[r²SCAN+U, from the elastic constants] K4Fe(P3O9)2·4H2O in P-1: longitudinal sound speed of a polycrystal = 4.47 km/s, shear sound speed of a polycrystal = 2.45 km/s, Debye temperature from the elastic constants = 341 K
[r²SCAN, from the elastic constants] samarium nitride (SmN) in Fm-3m: longitudinal sound speed of a polycrystal = 6.05 km/s, shear sound speed of a polycrystal = 3.67 km/s, Debye temperature from the elastic constants = 477 K
[r²SCAN, from the elastic constants] GaS6Sc3 in R3: longitudinal sound speed of a polycrystal = 6.34 km/s, shear sound speed of a polycrystal = 3.13 km/s, Debye temperature from the elastic constants = 380 K